{"compound": "NiCuAl", "space_group": "P3m1, trigonal", "method": "GGA-PBEsol", "cell volume per atom [Å^3/atom]": 12.0}